Computed values

At the r²SCAN+rVV10 level, CsTa(PO4)2 [P-3] shows a cell volume of 193.3 Å³ and a number of formula units Z of 1. According to vdW-DF3-opt2, SrGa2Te4 [Cccm] has a unit cell volume (28 atoms) of 911.6 Å³. According to GFN1-xTB (tight binding), B<sub>3</sub>AlN<sub>2</sub>As<sub>2</sub> [P3m1] has a unit cell volume of 88.63 Å³ and a number of atoms in the cell of 8. According to r2SCAN, indium(II) oxide (InO) [I4/mmm] has a cell volume (Z = 4) of 145.7 Å³.